| crystal | symmetry | system | functional | remark | result |
|---|---|---|---|---|---|
| Sr2Mn(PO4)(P2O7) | P2_1/c | - | r²SCAN+U | - | 300 K effective density of valence-band states NV 2.2e+20 cm⁻³; splitting between the top valence band and the next same-spin band 0.00 eV; absolute VBM↑–VBM↓ separation 0.41 eV |
| NbVW | I4mm | - | HSE06 | - | minimum optical phonon frequency ω_min at the Γ point (imaginary modes negative) 175.8 cm⁻¹ |
| zircon-type scandium vanadate | - | Se_{V}, on 1 of 6 sublattice sites | WC | doubtful: it includes the strain energy of another functional's geometry | substitution energy 7.55 eV |
| NaBeAs | P4/nmm | - | WC | - | computed band-gap energy 1.38 eV |
| LuNb gate electrode on a-Al2O3 | - | - | r²SCAN with HSE06 band edges | a learned potential made the glass; doubtful | p-type Schottky barrier height 4.896 eV |
| CaC6 | P6_3/mmc | - | r2SCAN | - | hyperbolic window width 0.82 eV; absorptive part ε2 of the interband dielectric function averaged from 800 to 2500 nm 5.4 |
| SrInGa2 | Pnma | - | r2SCAN | - | absorptive part ε2 of the interband dielectric function averaged from 800 to 2500 nm 27 |
| ordered Zn0.5Hg0.5Te | P3m1 | ε_biax = +3% in the (11-20) plane | SevenNet-l3i5 (machine-learned potential) | - | minimum optical phonon frequency ω_min at the Γ point (imaginary modes negative) 20.78 cm⁻¹ |